Simulation summary

* HgV2O6 (Pbca): r2SCAN+rVV10 volume of the conventional unit cell (36 atoms) 415.1 Å³, volume per atom 11.53 Å³
* Fr3K2AgSbP (R3m): DFT-r2SCAN volume of the conventional unit cell (hexagonal axes) 959.4 Å³, number of formula units Z 3
* YVSi2S2 (P4mm): DFT-PBEsol volume of the conventional unit cell 97.20 Å³, number of atoms in the cell 6
* YAlCO (P6_3mc): DFT-r2SCAN volume of the conventional unit cell 107.0 Å³, number of atoms in the cell 8